Calculated properties

formula, space group, functional, unit cell volume (Z = 2) [Å³]
MgAg2SnSSe3, Cm, r²SCAN, 423.4